compound; space group; theory; remark; enthalpy of formation [eV atom⁻¹]; lab value
tetragonal Ba₂MnO₄; I4/mmm, No. 139; DFT (r2SCAN); -; -2.6; -
Ag2HgGeSe2Te2; P1; vdW-DF-C09; doubtful: it includes the strain energy of another functional's geometry; 0.0; -
cubic K₂BiPaO₆; Pm-3m, No. 221; DFT (r2SCAN); -; -2.3; -
orthorhombic La₆Mg₅In; Cmmm, No. 65; DFT (r2SCAN); -; -0.2; -
Co3Al2Si; P4/mmm; DFT (LDA); doubtful: it includes the strain energy of another functional's geometry; -0.7; -
tetragonal BaIrPdGe₂; I-4m2, No. 119; DFT (r2SCAN); -; -0.7; -
orthorhombic LaY₂Al; Immm, No. 71; DFT (r2SCAN); -; -0.2; -
C8H9NO3; P21; r²SCAN+rVV10; -; -0.3; -
trigonal MoPt₃Si₅; P3m1, No. 156; DFT (LDA); doubtful: it includes the strain energy of another functional's geometry; -0.4; -
rhombohedral ordered Ga₂S₀.₅Se₁.₅Te; R3m, No. 160; r²SCAN+D3(BJ); -; -0.4; -
orthorhombic K₂TiO₃; Cmcm, No. 63; r²SCAN+rVV10; -; -2.7; formation enthalpy = -1610 kJ/mol, or -2.781 eV/atom
Zr4InC2As; P-6m2; DFT (r2SCAN); -; -1.0; -